Crystal, Symmetry, Theory, Result
Ho2MgGeO6, Pmc21, HSE06, unit cell volume 246.8 Å³; number of formula units Z 2
MgCd4SeS4, I-4, vdW-DF3-opt2, unit cell volume (20 atoms) 510.2 Å³
TaNi2Ge3, "P4/mmm, tetragonal", BEEF-vdW, conventional cell volume (6 atoms) 88.91 Å³
In2GaAsP2, "I-4m2, tetragonal", SOGGA, cell volume (12 atoms) 289.6 Å³; volume per atom 24.13 Å³